r²SCAN+U run on Fe2Bi2O7 (space group P1, #1) finished: volumetric mass density = 7.71 g/cm³, N(E_F) = 0.074 per eV per atom
r2SCAN run on TiS2 (space group P-3m1) finished: volumetric mass density = 3.07 g/cm³, energy above the lowest-energy combination of other phases = -33 meV atom⁻¹, cohesive energy per atom = 5.03 eV/atom [expt.: density 3.22 g/cm³ (approximate), cohesive energy 326.2 kcal/mol (CdI2 type)]
r2SCAN run on amorphous Fe55Y20B13Si12 (remark: a learned potential made the glass) finished: gravimetric density = 5.930 g/cm³, CN_avg = 11.3, average bond length = 2.700 angstrom, per-atom formation energy = -0.0891 eV/atom
r²SCAN+U run on VCeF6 (space group C2/m, #12) finished: volumetric mass density = 3.49 g/cm³, energy above the lowest-energy combination of other phases = 74 meV atom⁻¹
r2SCAN run on PtRuMnV (space group Pmmm, #47) finished: volumetric mass density = 11.9 g/cm³
r2SCAN run on PtAgSbS2 (space group Cmc21, #36) finished: volumetric mass density = 7.68 g/cm³, energy above the lowest-energy combination of other phases = -4 meV atom⁻¹, cohesive energy per atom = 3.78 eV/atom
r2SCAN run on MnP-type CrP, spin polarization neglected finished: volumetric mass density = 5.76 g/cm³, cohesive energy per atom = 3.87 eV/atom, N(E_F) = 0.654 per eV per atom [expt.: CrP (Pnma): density 5.484 g/cm³ (X-ray)]
r2SCAN run on ZrAu2PtO5 (space group Pm, #6) finished: volumetric mass density = 10.64 g/cm³, energy above the lowest-energy combination of other phases = 169 meV atom⁻¹, cohesive energy per atom = 4.92 eV/atom, N(E_F) = 0.26 per eV per atom
r2SCAN run on CdMgSeS (space group P3m1, #156) finished: volumetric mass density = 4.00 g/cm³, energy above the lowest-energy combination of other phases = 52 meV atom⁻¹, cohesive energy per atom = 3.23 eV/atom
r²SCAN+rVV10 run on melt-quenched amorphous Nb0.62La0.38Ox (remark: a learned potential made the glass) finished: specific mass = 5.32 g/cm³
r2SCAN run on Rh7Ru (space group Fm-3m, #225) finished: volumetric mass density = 12.46 g/cm³, energy above the lowest-energy combination of other phases = 23 meV atom⁻¹, cohesive energy per atom = 5.53 eV/atom, N(E_F) = 1.26 per eV per atom
r²SCAN+rVV10 run on ScTeI7 (space group C2/m) finished: volumetric mass density = 4.86 g/cm³, energy above the lowest-energy combination of other phases = 7 meV atom⁻¹, cohesive energy per atom = 2.58 eV/atom